Computed values

[PBEsol] rhombohedral Ti3VO6 (R3, No. 146): cell volume V (hexagonal axes) = 300.8 Å³, number of atoms in the cell = 30, volume per atom = 10.03 Å³
[r2SCAN+SOC] Cd3Sn3Se2Te4 (C2/m): cell volume V = 686.9 Å³, number of formula units Z = 2, volume per atom = 28.62 Å³
[MACE-MPA-0 (machine-learned potential)] tetragonal Fe5SiAs (P4/mmm, No. 123) (remark: doubtful: it relaxed to a cell whose proportions differ from the given one's by over 8%): volume of the conventional unit cell (7 atoms) = 85.68 Å³
[r2SCAN+rVV10] monoclinic RbLiAcCl5 (C2/c, No. 15): unit cell volume = 1052 Å³, number of atoms in the cell = 32
[MACE-MPA-0 (machine-learned potential)] monoclinic ScKS2O8 (C2/m, No. 12): unit cell volume (24 atoms) = 375.2 Å³, volume per atom = 15.63 Å³
[r2SCAN] orthorhombic Nb2Cr4Si5 (Ibam, No. 72): cell volume (44 atoms) = 576.8 Å³
[HSE06] cubic Co2LiSi (Fm-3m, No. 225): cell volume (16 atoms) = 155.8 Å³
[HSE06] orthorhombic Cu3NiO4 (Fmmm, No. 69): volume of the unit cell (Z = 4) = 337.7 Å³
[r2SCAN] monoclinic Ag2HgGeS3Te (Cm, No. 8): unit-cell volume = 399.6 Å³, number of atoms in the cell = 16
[r2SCAN+rVV10] trigonal InAl2N2Sb (P3m1, No. 156): volume of the conventional unit cell (Z = 1) = 106.8 Å³
[r2SCANh] tetragonal Mg8Ga15AlSi8As32 (I-4, No. 82): unit cell volume = 2941 Å³, number of formula units Z = 2
[PW91] mohite (Cu2SnS3): conventional cell volume = 499.6 Å³, number of atoms in the cell = 24
[RPBE+D3] LiBr (F-43m): volume of the unit cell = 199.5 Å³, number of atoms in the cell = 8
[SevenNet-l3i5 (machine-learned potential)] tetragonal BaAlSiF (P4/nmm, No. 129): volume of the conventional unit cell = 176.4 Å³, number of formula units Z = 2, volume per atom = 22.05 Å³
[r2SCAN] tetragonal TmTi2Ga4 (I4/mmm, No. 139): cell volume (14 atoms) = 243.2 Å³, volume per atom = 17.37 Å³
[r2SCAN+U] monoclinic MnO2 (C2/m, No. 12): volume of the unit cell = 1338 Å³, number of atoms in the cell = 90
[PET-OMAD-S (machine-learned potential)] HfTi2TaSi4 (Pmmm): unit-cell volume (8 atoms) = 122.3 Å³, volume per atom = 15.29 Å³
[PBEsol] clinopyroxene SrCoGe2O6: volume of the unit cell (40 atoms) = 494.8 Å³
[SevenNet-0 (machine-learned potential)] RuNiGe2 (P21): unit cell volume = 111.8 Å³, number of formula units Z = 2
[PBEsol] tetragonal Cu2ZnSnSe4 (I-42m, No. 121): unit cell volume = 363.5 Å³, number of atoms in the cell = 16, volume per atom = 22.72 Å³
[OFR2] trigonal Mo2N (P-31m, No. 162): conventional cell volume (9 atoms) = 109.1 Å³
[BEEF-vdW] tetragonal MgCdHg2Te4 (P4mm, No. 99): volume of the conventional unit cell = 238.7 Å³, number of formula units Z = 1
[r2SCAN] orthorhombic BaIrSi (Cmce, No. 64): unit cell volume = 632.6 Å³, number of atoms in the cell = 24
[PET-MAD-S 1.6 (machine-learned potential)] tetragonal Mg2SnSiAs4 (I-4, No. 82): cell volume V = 409.3 Å³, number of formula units Z = 2, volume per atom = 25.58 Å³